Computed values

crystal; space group; case; theory; remark; specific surface energy [J/m²]
monazite-type strontium chromate; -; (010) surface, spin-paired calculation; DFT-r2SCAN; -; 0.38
ThBa₂O₄; Pbca; (110) surface; DFT-r2SCAN; -; 0.73
CaScSbTe; P63mc; (10-10) surface; r²SCAN+rVV10; -; 0.72
Mg5PdCu4; P4/mmm; (110) surface, 8.8 Å film; SOGGA; doubtful: it includes the strain energy of another functional's geometry; 1.19
RhCa; Pm3̄m; (211) surface; DFT-r2SCAN; perhaps lowered by a distortion; 1.02
Pb₂Mg₃Li; Pn3̄m; (110) surface; DFT-r2SCAN; -; 0.60
RbPO₃ (rubidium metaphosphate); C2/c; (111) surface; DFT-r2SCAN; -; 0.09
Cu₄CsS₃; P4/mmm; (001) surface; DFT-r2SCAN; -; 0.33
FeCo2Al4; I4/mmm; (101) surface; RPBE; -; 1.72
SrKCl₃; R3̄; (101̄7) surface; r²SCAN+rVV10; perhaps lowered by a distortion; 0.25
Ga₂Mg₂Ca₂Sr; R3̄m; (112̄0) surface, film thickness 9.7 Å; PET-OMat-S (machine-learned potential); -; 0.64
ordered Hf₀.₅Zr₀.₅B₂; P6/mmm; (202̄3) surface; DFT-r2SCAN; -; 3.32